{"formula": "C15H14F3N3O3", "sg": "P-1, no. 2", "xc": "r²SCAN+rVV10", "hole mass (at 6° from [1−10]) [m_e]": 16, "hole mass (at 7° from the normal to the ab plane) [m_e]": 47}
{"formula": "Pt3Si", "sg": "Pnma", "case": "(010) surface, ending in Pt over PtSi", "xc": "r2SCAN", "surface energy [J/m²]": 1.66}
{"formula": "Ag2 Ge1 S4 Si1", "sg": "Pmn2_1, no. 31", "xc": "r2SCAN", "field gradient Vzz (Si) [×10²¹ V/m²]": -1.61, "field gradient's asymmetry (Si)": 0.99}
{"formula": "CuTa2Se5", "sg": "Cmcm", "xc": "r²SCAN+rVV10", "mean Bader charge (Cu) [e]": 0.25, "mean Bader charge (Ta) [e]": 1.80, "mean Bader charge (Se) [e]": -0.77}
{"formula": "Ca2 Sn1 Zn1", "sg": "Fm-3m, no. 225", "xc": "HSE06", "volume [Å³ per atom]": 27.2}
{"formula": "Gd3RhAu2In3", "sg": "P-62m", "case": "155Gd Mössbauer spectrum", "xc": "r2SCAN", "isomer shift against a source in SmPd3 (Gd) [mm/s]": 0.38}
{"formula": "Ba1 F12 Fr2 Zn3", "sg": "R-3m, no. 166", "xc": "r2SCAN", "states at the Fermi level per eV per atom of its element (Ba 5d)": 0.009, "states at the Fermi level per eV per atom of its element (Zn 3d)": 0.42, "states at the Fermi level per eV per atom of its element (F 2p)": 0.24}
{"formula": "Au4 Cu1 Sn1", "sg": "Cmmm, no. 65", "xc": "rev-vdW-DF2", "density of states within about 0.2 eV of the Fermi level [states/eV per atom]": 0.304}
{"formula": "As3 Ga2 In2 Sb1", "sg": "P3m1, no. 156", "xc": "PBEsol", "remark": "without LO-TO splitting", "top optical phonon [cm⁻¹]": 245}
{"formula": "amorphous Sn0.1Ge0.5Te0.23S0.17", "xc": "r²SCAN+rVV10", "remark": "a learned potential made the glass", "density [g/cm³]": 5.168, "Young's modulus [GPa]": 42.343, "mean coordination": 3.210, "mean bond length [Å]": 2.593, "formation energy [eV/atom]": -0.027}
{"formula": "Sb4 Sr3 Zn3", "sg": "I-43d, no. 220", "xc": "r2SCAN", "calculated band gap [eV]": 0.59}
{"formula": "KNaAl2H8", "sg": "R-3m", "xc": "r2SCAN", "calculated least direct gap [eV]": 5.74}
{"formula": "In2 Te1", "sg": "P-3m1, no. 164", "xc": "HSE06", "calculated band gap [eV]": 0.00}
{"formula": "yttrium(III) oxide (Y2O3)", "sg": "R-3c, no. 167", "xc": "r2SCAN", "bulk modulus [GPa]": 148, "measured": "Y2O3 (cubic, Ia-3): bulk modulus = 150 GPa"}
{"formula": "Pt1 Sc3 Zn1", "sg": "Cmcm, no. 63", "xc": "r2SCAN", "mean field temperature [K]": 442, "Curie Weiss temperature [K]": 419, "magnon bandwidth [meV]": 683}
{"formula": "CaNiCuGa2", "sg": "I-4m2", "xc": "r2SCAN", "energy of formation [eV per atom]": -0.37}